We ran r2SCAN + spin-orbit coupling on NbS₄ in C2/c, no. 15 (remark: The undoped crystal's own electrons and holes change the coefficient by 10 μV/K or more up to 10¹⁸ per cm³ at 900 K, and the second set's often at heavier doping and lower temperature too. Those values hang on the gap, and on giving electrons and holes the same relaxation time. r2SCAN usually makes a gap too narrow) and found that its intrinsic S at 600 K is 22 uV/K and its intrinsic S at 900 K is 81 uV/K.

We ran HSE06 + spin-orbit coupling on Ca₂MgBiN in P4/mmm, no. 123 and found that its intrinsic S at 300 K is 23 uV/K, its intrinsic S at 600 K is 13 uV/K and its intrinsic S at 900 K is 5 uV/K.

We ran r2SCAN + spin-orbit coupling on Tl₂HgSnTe₄ in I4̄2m, no. 121 (remark: The undoped crystal's own electrons and holes change the coefficient by 10 μV/K or more up to 10¹⁸ per cm³ at 300 K, up to 10¹⁹ at 600 K and up to 10²⁰ at 900 K, and the second set's often at heavier doping and lower temperature too. Those values, of which some even have their sign reversed, hang on the gap, and on giving electrons and holes the same relaxation time. r2SCAN usually makes a gap too narrow. HSE06 gives these bands a gap of 0.38 eV) and found that its intrinsic S at 300 K is -212 uV/K, its intrinsic S at 600 K is -157 uV/K and its intrinsic S at 900 K is -144 uV/K.

When BaSrGaGeN in P2₁/m, no. 11 is calculated with r2SCAN + spin-orbit coupling (remark: The undoped crystal's own electrons and holes change the coefficient by 10 μV/K or more up to 10¹⁹ per cm³ at 300 K, up to 10²⁰ at 600 K and up to 10²⁰ at 900 K, and the second set's often at heavier doping and lower temperature too. Those values hang on the gap, and on giving electrons and holes the same relaxation time. r2SCAN usually makes a gap too narrow. HSE06 gives these bands a gap of 0.37 eV), the intrinsic S at 300 K is 123 uV/K, the intrinsic S at 600 K is 89 uV/K and the intrinsic S at 900 K is 72 uV/K.

We ran r2SCAN + spin-orbit coupling on Ti2TeSe6 in C2/m (remark: The undoped crystal's own electrons and holes change the coefficient by 10 μV/K or more up to 10¹⁹ per cm³ at 300 K, up to 10²⁰ at 600 K and up to 10²⁰ at 900 K, and the second set's often at heavier doping and lower temperature too. Those values hang on the gap, and on giving electrons and holes the same relaxation time. r2SCAN usually makes a gap too narrow. HSE06 gives these bands a gap of 0.38 eV) and found that its intrinsic S at T = 300 K along the principal axis with the smallest σ is 63 uV/K, its intrinsic S at T = 600 K along the principal axis with the smallest σ is 64 uV/K and its intrinsic S at T = 900 K along the principal axis with the smallest σ is 80 uV/K.

When AgCd2AlO4 in I-42m is calculated with HSE06 + spin-orbit coupling, the intrinsic Seebeck coefficient along the a axis at 900 K is -507 uV/K and the Seebeck coefficient Sc of the undoped material at 900 K is -744 uV/K.

When BaB6 in Pm-3m is calculated with r2SCAN + spin-orbit coupling (remark: The undoped crystal's own electrons and holes change the coefficient by 10 μV/K or more up to 10¹⁹ per cm³ at 300 K, up to 10²⁰ at 600 K and up to 10²⁰ at 900 K, and the second set's often at heavier doping and lower temperature too. Those values, of which some even have their sign reversed, hang on the gap, and on giving electrons and holes the same relaxation time. r2SCAN usually makes a gap too narrow. HSE06 gives these bands a gap of 0.40 eV), the intrinsic S at 300 K is 7 uV/K, the intrinsic S at 600 K is -1 uV/K and the intrinsic S at 900 K is -11 uV/K.

When Cu2ZnGeTe3S in Cm is calculated with r2SCAN + spin-orbit coupling (remark: The undoped crystal's own electrons and holes change the coefficient by 10 μV/K or more up to 10¹⁹ per cm³ at 300 K, up to 10²⁰ at 600 K and up to 10²⁰ at 900 K, and the second set's often at heavier doping and lower temperature too. Those values, of which some even have their sign reversed, hang on the overlap, and on giving electrons and holes the same relaxation time. r2SCAN can close a real gap. HSE06 gives these bands a gap of 0.41 eV), the intrinsic S at T = 300 K along the principal axis with the smallest σ is -68 uV/K, the intrinsic S at T = 600 K along the principal axis with the smallest σ is -89 uV/K and the intrinsic S at T = 900 K along the principal axis with the smallest σ is 16 uV/K.

We ran r2SCAN + spin-orbit coupling on chalcopyrite BeSnAs₂ in I4̄2d, no. 122 (remark: The undoped crystal's own electrons and holes change the coefficient by 10 μV/K or more up to 10¹⁸ per cm³ at 900 K, and the second set's often at heavier doping and lower temperature too. Those values hang on the gap, and on giving electrons and holes the same relaxation time. r2SCAN usually makes a gap too narrow. HSE06 gives these bands a gap of 1.22 eV) and found that its intrinsic Seebeck coefficient along the a axis at 600 K is -173 uV/K, its intrinsic Seebeck coefficient along the a axis at 900 K is -123 uV/K, its Seebeck coefficient Sc of the undoped material at 600 K is 541 uV/K and its Seebeck coefficient Sc of the undoped material at 900 K is 369 uV/K.

We ran r2SCAN + spin-orbit coupling on SrCdGe in Pnma (remark: The undoped crystal's own electrons and holes change the coefficient by 10 μV/K or more up to 10²⁰ per cm³ at 300 K, up to 10²⁰ at 600 K and up to 10²¹ at 900 K, and the second set's often at heavier doping and lower temperature too. Those values, of which some even have their sign reversed, hang on the overlap, and on giving electrons and holes the same relaxation time. r2SCAN can close a real gap. HSE06 gives these bands no gap) and found that its intrinsic Seebeck coefficient along the a axis at 300 K is 9 uV/K, its intrinsic Seebeck coefficient along the a axis at 600 K is 16 uV/K, its intrinsic Seebeck coefficient along the a axis at 900 K is 19 uV/K, its thermoelectric power of the undoped crystal parallel to the b axis at 300 K is -34 uV/K, its thermoelectric power of the undoped crystal parallel to the b axis at 600 K is -46 uV/K and its thermoelectric power of the undoped crystal parallel to the b axis at 900 K is -50 uV/K.

When BaYAuTe₂Se in Cmcm, no. 63 is calculated with HSE06 + spin-orbit coupling, the intrinsic S at 600 K is 177 uV/K and the intrinsic S at 900 K is 69 uV/K.

When Bi₂Te₂Se in P2₁/m, no. 11 is calculated with HSE06 + spin-orbit coupling, the intrinsic S at T = 900 K along the principal axis with the smallest σ is 26 uV/K.

We ran r2SCAN + spin-orbit coupling on LaPdP in P6₃/mmc, no. 194 (remark: The undoped crystal's own electrons and holes change the coefficient by 10 μV/K or more up to 10²⁰ per cm³ at 300 K, up to 10²¹ at 600 K and up to 10²¹ at 900 K, and the second set's often at heavier doping and lower temperature too. Those values, of which some even have their sign reversed, hang on the overlap, and on giving electrons and holes the same relaxation time. r2SCAN can close a real gap. HSE06 gives these bands no gap) and found that its intrinsic Seebeck coefficient along the a axis at 300 K is -4 uV/K, its intrinsic Seebeck coefficient along the a axis at 600 K is -3 uV/K, its Seebeck coefficient Sc of the undoped material at 300 K is -7 uV/K, its Seebeck coefficient Sc of the undoped material at 600 K is -38 uV/K and its Seebeck coefficient Sc of the undoped material at 900 K is -84 uV/K.

We ran r2SCAN + spin-orbit coupling on La₃Si₃Cl₂ in C2/m, no. 12 (remark: The undoped crystal's own electrons and holes change the coefficient by 10 μV/K or more up to 10²¹ per cm³ at 300 K, up to 10²¹ at 600 K and up to 10²¹ at 900 K, and the second set's often at heavier doping and lower temperature too. Those values, of which some even have their sign reversed, hang on the overlap, and on giving electrons and holes the same relaxation time. r2SCAN can close a real gap. HSE06 gives these bands no gap) and found that its intrinsic S at 300 K is -6 uV/K, its intrinsic S at 600 K is -17 uV/K and its intrinsic S at 900 K is -29 uV/K.

We ran HSE06 + spin-orbit coupling on Sr₅Ca₃Si₄ in Pm, no. 6 and found that its intrinsic S at 600 K is -364 uV/K and its intrinsic S at 900 K is -309 uV/K.

We ran r2SCAN + spin-orbit coupling on HfZr₂Pd₄Sb₄ in I4̄2m, no. 121 (remark: The undoped crystal's own electrons and holes change the coefficient by 10 μV/K or more up to 10¹⁸ per cm³ at 600 K and up to 10¹⁹ at 900 K, and the second set's often at heavier doping and lower temperature too. Those values hang on the gap, and on giving electrons and holes the same relaxation time. HSE06 gives these bands a gap of 0.77 eV) and found that its intrinsic Seebeck coefficient along the a axis at 600 K is 7 uV/K, its intrinsic Seebeck coefficient along the a axis at 900 K is 6 uV/K, its Seebeck coefficient Sc of the undoped material at 600 K is -200 uV/K and its Seebeck coefficient Sc of the undoped material at 900 K is -182 uV/K.

When Zr₃Sn₂S₈ in C2/m, no. 12 is calculated with r2SCAN + spin-orbit coupling (remark: The undoped crystal's own electrons and holes change the coefficient by 10 μV/K or more up to 10¹⁸ per cm³ at 600 K and up to 10¹⁹ at 900 K, and the second set's often at heavier doping and lower temperature too. Those values hang on the gap, and on giving electrons and holes the same relaxation time. r2SCAN usually makes a gap too narrow. HSE06 gives these bands a gap of 1.03 eV), the undoped Seebeck coefficient along the best-conducting direction at 600 K is 64 uV/K, the undoped Seebeck coefficient along the best-conducting direction at 900 K is 146 uV/K, the thermoelectric power of the undoped crystal along its second-best conducting axis at 600 K is 512 uV/K, the thermoelectric power of the undoped crystal along its second-best conducting axis at 900 K is 340 uV/K, the intrinsic S at T = 600 K along the principal axis with the smallest σ is -479 uV/K and the intrinsic S at T = 900 K along the principal axis with the smallest σ is -352 uV/K.

We ran r2SCAN + spin-orbit coupling on tetragonal cuprous sulfide (remark: The undoped crystal's own electrons and holes change the coefficient by 10 μV/K or more up to 10¹⁹ per cm³ at 900 K, and the second set's often at heavier doping and lower temperature too. Those values, of which some even have their sign reversed, hang on the gap, and on giving electrons and holes the same relaxation time. r2SCAN usually makes a gap too narrow) and found that its intrinsic Seebeck coefficient along the a axis at 600 K is -558 uV/K, its intrinsic Seebeck coefficient along the a axis at 900 K is -381 uV/K, its Seebeck coefficient Sc of the undoped material at 600 K is -554 uV/K and its Seebeck coefficient Sc of the undoped material at 900 K is -390 uV/K.

When Ba₂SrCa₃Te₆ in C2/m, no. 12 is calculated with r2SCAN + spin-orbit coupling, the undoped Seebeck coefficient along the best-conducting direction at 900 K is -283 uV/K, the thermoelectric power of the undoped crystal along its second-best conducting axis at 900 K is -284 uV/K and the intrinsic S at T = 900 K along the principal axis with the smallest σ is -221 uV/K.

We ran r2SCAN + spin-orbit coupling on Pb₂PdBr₆ in P2₁/c, no. 14 (remark: The undoped crystal's own electrons and holes change the coefficient by 10 μV/K or more up to 10¹⁸ per cm³ at 900 K, and the second set's often at heavier doping and lower temperature too. Those values hang on the gap, and on giving electrons and holes the same relaxation time. r2SCAN usually makes a gap too narrow. HSE06 gives these bands a gap of 2.34 eV) and found that its intrinsic S at 600 K is -151 uV/K.

We ran r2SCAN + spin-orbit coupling on Sr6SbP3 in P21/m (remark: The undoped crystal's own electrons and holes change the coefficient by 10 μV/K or more up to 10¹⁸ per cm³ at 900 K, and the second set's often at heavier doping and lower temperature too. Those values hang on the gap, and on giving electrons and holes the same relaxation time. r2SCAN usually makes a gap too narrow. HSE06 gives these bands a gap of 1.28 eV) and found that its undoped Seebeck coefficient along the best-conducting direction at 600 K is 623 uV/K, its undoped Seebeck coefficient along the best-conducting direction at 900 K is 461 uV/K, its thermoelectric power of the undoped crystal along its second-best conducting axis at 600 K is -1058 uV/K, its thermoelectric power of the undoped crystal along its second-best conducting axis at 900 K is -770 uV/K, its intrinsic S at T = 600 K along the principal axis with the smallest σ is -1064 uV/K and its intrinsic S at T = 900 K along the principal axis with the smallest σ is -787 uV/K.

We ran r2SCAN + spin-orbit coupling on BiSb₃S₆ in P2₁/m, no. 11 (remark: The undoped crystal's own electrons and holes change the coefficient by 10 μV/K or more up to 10¹⁹ per cm³ at 900 K, and the second set's often at heavier doping and lower temperature too. Those values hang on the gap, and on giving electrons and holes the same relaxation time. r2SCAN usually makes a gap too narrow. HSE06 gives these bands a gap of 1.24 eV) and found that its intrinsic S at 600 K is -465 uV/K and its intrinsic S at 900 K is -286 uV/K.

When Ba₂Si (dibarium silicide) in Pnma, no. 62 is calculated with r2SCAN + spin-orbit coupling (remark: The undoped crystal's own electrons and holes change the coefficient by 10 μV/K or more up to 10¹⁸ per cm³ at 300 K, up to 10¹⁹ at 600 K and up to 10²⁰ at 900 K, and the second set's often at heavier doping and lower temperature too. Those values, of which some even have their sign reversed, hang on the gap, and on giving electrons and holes the same relaxation time. r2SCAN usually makes a gap too narrow. HSE06 gives these bands a gap of 0.32 eV), the intrinsic S at 300 K is -38 uV/K and the intrinsic S at 600 K is -18 uV/K.

We ran HSE06 + spin-orbit coupling on Au₇P₁₀I in P3̄1m, no. 162 and found that its intrinsic S at 600 K is -222 uV/K and its intrinsic S at 900 K is -209 uV/K.

We ran r2SCAN + spin-orbit coupling on Bi₂MgTe₄ in R3̄m, no. 166 (remark: The undoped crystal's own electrons and holes change the coefficient by 10 μV/K or more up to 10¹⁹ per cm³ at 600 K and up to 10²⁰ at 900 K, and the second set's often at heavier doping and lower temperature too. Those values, of which some even have their sign reversed, hang on the gap, and on giving electrons and holes the same relaxation time. r2SCAN usually makes a gap too narrow. HSE06 gives these bands a gap of 0.32 eV) and found that its intrinsic Seebeck coefficient along the a axis at 300 K is -236 uV/K, its intrinsic Seebeck coefficient along the a axis at 600 K is -119 uV/K, its intrinsic Seebeck coefficient along the a axis at 900 K is -77 uV/K, its Seebeck coefficient Sc of the undoped material at 300 K is 296 uV/K, its Seebeck coefficient Sc of the undoped material at 600 K is 257 uV/K and its Seebeck coefficient Sc of the undoped material at 900 K is 255 uV/K.

When In2S in P31m is calculated with r2SCAN + spin-orbit coupling (remark: The undoped crystal's own electrons and holes change the coefficient by 10 μV/K or more up to 10²⁰ per cm³ at 300 K, up to 10²⁰ at 600 K and up to 10²¹ at 900 K, and the second set's often at heavier doping and lower temperature too. Those values hang on the overlap, and on giving electrons and holes the same relaxation time. r2SCAN can close a real gap. HSE06 gives these bands no gap), the intrinsic Seebeck coefficient along the a axis at 300 K is 66 uV/K, the intrinsic Seebeck coefficient along the a axis at 600 K is 74 uV/K, the intrinsic Seebeck coefficient along the a axis at 900 K is 67 uV/K, the Seebeck coefficient Sc of the undoped material at 300 K is 9 uV/K, the Seebeck coefficient Sc of the undoped material at 600 K is -5 uV/K and the Seebeck coefficient Sc of the undoped material at 900 K is -16 uV/K.

When CuGaSeS in I212121 is calculated with HSE06 + spin-orbit coupling, the intrinsic Seebeck coefficient along the a axis at 900 K is -622 uV/K, the thermoelectric power of the undoped crystal parallel to the b axis at 900 K is -613 uV/K and the Seebeck coefficient Sc of the undoped material at 900 K is -625 uV/K.

We ran HSE06 + spin-orbit coupling on LuAl₃C₃ in P6₃/mmc, no. 194 and found that its intrinsic Seebeck coefficient along the a axis at 600 K is -512 uV/K, its intrinsic Seebeck coefficient along the a axis at 900 K is -381 uV/K, its Seebeck coefficient Sc of the undoped material at 600 K is 429 uV/K and its Seebeck coefficient Sc of the undoped material at 900 K is 293 uV/K.

We ran r2SCAN + spin-orbit coupling on RbAuTe in Pmma, no. 51 (remark: The undoped crystal's own electrons and holes change the coefficient by 10 μV/K or more up to 10¹⁸ per cm³ at 900 K, and the second set's often at heavier doping and lower temperature too. Those values hang on the gap, and on giving electrons and holes the same relaxation time. r2SCAN usually makes a gap too narrow. HSE06 gives these bands a gap of 1.40 eV) and found that its intrinsic Seebeck coefficient along the a axis at 600 K is -73 uV/K, its intrinsic Seebeck coefficient along the a axis at 900 K is -66 uV/K, its thermoelectric power of the undoped crystal parallel to the b axis at 600 K is -167 uV/K, its thermoelectric power of the undoped crystal parallel to the b axis at 900 K is -128 uV/K, its Seebeck coefficient Sc of the undoped material at 600 K is -329 uV/K and its Seebeck coefficient Sc of the undoped material at 900 K is -291 uV/K.

We ran r2SCAN + spin-orbit coupling on MgScRhO₄ in Imma, no. 74 and found that its intrinsic Seebeck coefficient along the a axis at 900 K is -607 uV/K, its thermoelectric power of the undoped crystal parallel to the b axis at 900 K is -358 uV/K and its Seebeck coefficient Sc of the undoped material at 900 K is -466 uV/K.

We ran r2SCAN + spin-orbit coupling on Sb₈Te₉ in R3̄m, no. 166 (remark: The undoped crystal's own electrons and holes change the coefficient by 10 μV/K or more up to 10¹⁹ per cm³ at 300 K, up to 10²⁰ at 600 K and up to 10²⁰ at 900 K, and the second set's often at heavier doping and lower temperature too. Those values, of which some even have their sign reversed, hang on the overlap, and on giving electrons and holes the same relaxation time. r2SCAN can close a real gap. HSE06 gives these bands no gap) and found that its intrinsic Seebeck coefficient along the a axis at 300 K is 54 uV/K.

We ran r2SCAN + spin-orbit coupling on PtAu₂F₆ in P2₁/c, no. 14 (remark: The undoped crystal's own electrons and holes change the coefficient by 10 μV/K or more up to 10¹⁹ per cm³ at 600 K and up to 10²⁰ at 900 K, and the second set's often at heavier doping and lower temperature too. Those values hang on the gap, and on giving electrons and holes the same relaxation time. r2SCAN usually makes a gap too narrow. HSE06 gives these bands a gap of 1.52 eV) and found that its intrinsic S at 300 K is 28 uV/K, its intrinsic S at 600 K is 29 uV/K and its intrinsic S at 900 K is 43 uV/K.